La2SiO4Se in Pbcm, orthorhombic, V(O), lattice site 8e (0.23, 0.58, 0.03), growth environment where the defect forms most readily / r²SCAN with HSE06 band edges / E_form at the VBM (q = +2): -0.58 eV / E_form at the VBM (q = +1): 0.54 eV / E_form at the VBM (q = 0): 1.06 eV / E_form at the VBM (q = -1): 4.17 eV / E_form at the VBM (q = -2): 7.43 eV
Nb2MnSi2 in P4/mbm, tetragonal / DFT (PBEsol) (remark: not the ground state) / polycrystalline transverse sound velocity: 4.141 km s⁻¹ / Debye temperature (elastic): 561.9 K
C12H8S4 in P-1, triclinic / r²SCAN+rVV10 / closest C–H contact distance: 1.08 Å / closest C–C contact distance: 1.39 Å / closest C–S contact distance: 1.77 Å
TaV2W3Mo6 in Cmmm, orthorhombic / r2SCAN meta-GGA / V/N: 15.5 Å³ per atom
LuIrH3 in Cmcm, orthorhombic / r2SCAN meta-GGA / unscreened free-carrier plasma energy ħω_p: 4.61 eV / lowest bare plasma energy over all polarisations: 0.77 eV / lowest plasmon energy: 2.69 eV / optical transparency window width ΔE above the plasmon: 0.00 eV / solar absorptance of an opaque sample: 52 %
GaAl2N3 in Cc, monoclinic / r2SCAN meta-GGA / strongest IR peak position: 627 1/cm / absolute infrared intensity of the most intense band: 1377 km/mol / IR intensity summed over all modes: 5862 km/mol / maximum polar-mode LO frequency ωLO: 866 1/cm
PaSiO4 in I41/amd / r²SCAN shifted to the HSE06 gap / calculated blueshift of the absorption onset from the bandgap: 0.60 eV / optical absorption edge at 10 μm⁻¹ (direct transitions only): 6.75 eV / linear absorption coefficient (direct transitions, 589 nm): 0.00 per μm / ideal solar conversion efficiency of a 0.5 micron thick PV cell without phonon-assisted absorption: 3.7 %
LiRh(CO3)2 in R-3, rhombohedral / HSE06 hybrid DFT / calculated minimum direct energy gap: 4.02 eV / calculated fundamental gap including spin–orbit effects: 3.93 eV
Zr6Rh5Zn in Immm / r2SCAN meta-GGA / small-sphere absorption in water over the 400–700 nm range: 18 μm²/μm³ / small-sphere absorption in water over the 700–1350 nm range: 4.9 μm²/μm³
PtSn2 in P21/c, monoclinic / PET-OMat-S (machine-learned potential) / ΔHf: -0.43 eV per atom
YPdF7 in P21, (001) surface / r2SCAN meta-GGA / surface ionization potential (IP): 9.66 eV
TiVO3 in P1, triclinic, Zr(Ti) (site 3 of 4), 1/8 substitution / r2SCAN meta-GGA (remark: not the ground state) / length of lattice vector a: 5.095 Å / lattice parameter b: 5.493 Å / c-axis lattice parameter: 7.501 Å / average nearest-neighbor distance at the 6-coordinate dopant site: 2.098 Å / ΔV/V (per-atom volumes): 1.768 %
MoTe2 in P-6m2 / r²SCAN+rVV10 and r²SCAN / most intense Raman peak: 177 1/cm / area percentage of the strongest Raman peak: 93 / absolute Raman scattering efficiency of the strongest line: 6000 ×10⁻⁹ per cm per sr / Raman efficiency summed over all modes: 6500 ×10⁻⁹ per cm per sr / orientationally averaged clamped-ion permittivity: 14.43 [expt.: MoTe2 (2H, P63/mmc): electronic permittivity = 8.4 (along c, 77 K, derived from reflectance at 1.6 um, liquid-nitrogen temperature)]
ZnIrF6 in R-3, rhombohedral / r²SCAN and HSE06 / static k value: 5.6
Am4Zr3TiO14 in R-3m, rhombohedral / r2SCAN meta-GGA / μ0M: 0.95 T
MgHfF6 in Fm-3m, cubic / r2SCAN meta-GGA / elastic stiffness constant C11: 205 GPa / elastic stiffness constant C12: 21.9 GPa / elastic stiffness constant C44: 22.1 GPa